First-principles data

According to r²SCAN+rVV10, a gold substitutional on nickel (AuNi) in intermetallic Rh3NiZn4 (P4/mmm, tetragonal) (1-in-4 replacement) has a density of states within about 0.4 eV of the Fermi energy of 0.502 states/eV per atom.
At the r2SCAN level, Na2OsO5(O2) (P21, monoclinic) shows a Nv at room temperature of 2.3e+21 per cm³, a separation of the two highest valence bands in the VBM spin channel of 0.00 eV and an energy distance to the opposite-spin VBM of 0.00 eV.